Calculated properties

compound; space group; method; result
CaFCl; P63/mmc; PET-OMAD-S (machine-learned potential); "unit-cell volume 106.2 Å³; number of formula units Z 2"
LaSbOSe2; P-42m, tetragonal; r2SCAN; unit-cell volume (20 atoms) 499.8 Å³
CsCr(PO4)2; P-3, trigonal; r²SCAN+U; unit-cell volume (12 atoms) 181.9 Å³
RhSbSe; P213, cubic; r2SCAN; unit-cell volume (12 atoms) 241.3 Å³
Nb-Ru-Co-Al compound NbRu5CoAl5; I-4m2, tetragonal; r2SCAN; unit-cell volume (Z = 2) 322.1 Å³
BaLaS2F; P4/nmm, tetragonal; PET-MAD-S 1.6 (machine-learned potential); unit-cell volume (Z = 2) 260.4 Å³
tetragonal YNbO4; -; LDA; unit-cell volume (24 atoms) 282.3 Å³
InSn2Sb (indium tin antimonide); R3m, rhombohedral; r2SCAN; unit-cell volume (hexagonal axes, Z = 3) 348.0 Å³
tetragonal ZrO2; -; LDA; "unit-cell volume 64.12 Å³; number of atoms in the cell 6; volume per atom 10.69 Å³"
face-centered cubic Co; -; SevenNet-l3i5 (machine-learned potential); "unit-cell volume 43.76 Å³; number of atoms in the cell 4"
In7P3AsSb3; Imm2, orthorhombic; PET-OMAD-S (machine-learned potential); unit-cell volume (28 atoms) 661.9 Å³
GeBrI; P3m1, trigonal; rev-vdW-DF2; "unit-cell volume 97.16 Å³; number of formula units Z 1; volume per atom 32.39 Å³"
Ba2Ta2O7 (barium tantalum oxide); Cmcm, orthorhombic; r²SCAN+rVV10; "unit-cell volume 641.1 Å³; number of formula units Z 4; volume per atom 14.57 Å³"
In2AlGaO6 (indium aluminum gallium oxide); Cm, monoclinic; MACE-MPA-0 (machine-learned potential); "unit-cell volume 250.5 Å³; number of atoms in the cell 20; volume per atom 12.52 Å³"
hexagonal ReB2; P63/mmc, hexagonal; HSE06; unit-cell volume (Z = 2) 53.82 Å³
AgZnNO4; I-4, tetragonal; HSE06; "unit-cell volume 177.4 Å³; number of atoms in the cell 14"
La4Ga2Al; R-3m; SevenNet-l3i5 (machine-learned potential); "unit-cell volume (hexagonal axes) 641.3 Å³; number of atoms in the cell 21"
Ti-V-W compound TiV4W; F-43m, cubic; PBEsol; "unit-cell volume 335.8 Å³; number of formula units Z 4"
Pb3ZnS4 (lead zinc sulfide); R-3m, rhombohedral; r²SCAN+SOC; unit-cell volume (hexagonal axes, Z = 3) 565.9 Å³
HgIn2TeSe3; Cm, monoclinic; AM05; "unit-cell volume 431.4 Å³; number of formula units Z 2"
Li5AuO4; C2/m; PBE; "unit-cell volume 210.2 Å³; number of atoms in the cell 20"
Mg3AsBr3; Pm; PBEsol; "unit-cell volume 215.6 Å³; number of atoms in the cell 7; volume per atom 30.80 Å³"
In2AsSb; P-4m2, tetragonal; PET-OMAD-S+D3(BJ) (machine-learned potential); "unit-cell volume (4 atoms) 121.1 Å³; volume per atom 30.27 Å³"
Lu3SiN; Cmcm; MACE-MPA-0 (machine-learned potential); "unit-cell volume 378.4 Å³; number of formula units Z 4; volume per atom 18.92 Å³"
SrCaRu2O6 (strontium calcium ruthenium oxide); P4/mmm, tetragonal; r2SCAN; "unit-cell volume 120.5 Å³; number of formula units Z 1"
Ga5P2As2Sb; I-4m2; PBE; "unit-cell volume 477.4 Å³; number of atoms in the cell 20"
layered perovskite Sr2Nb2O7; Cmc21, orthorhombic; PBE+D3; "unit-cell volume 609.8 Å³; number of formula units Z 4"
RuNi3Ge2Si2; Amm2, orthorhombic; PBEsol; "unit-cell volume (16 atoms) 199.4 Å³; volume per atom 12.46 Å³"
CsAg5Te3; P42/mnm; r²SCAN+D3; unit-cell volume (36 atoms) 971.6 Å³
NaLi5TePo2; Imm2, orthorhombic; PBEsol; "unit-cell volume (Z = 2) 456.4 Å³; volume per atom 25.35 Å³"
GaAlN2 (gallium aluminum nitride); P3m1, trigonal; PET-OMat-S (machine-learned potential); unit-cell volume (8 atoms) 89.48 Å³
LiInO2 (lithium indium oxide); P63/mmc, hexagonal; r2SCAN; "unit-cell volume 107.5 Å³; number of formula units Z 2; volume per atom 13.44 Å³"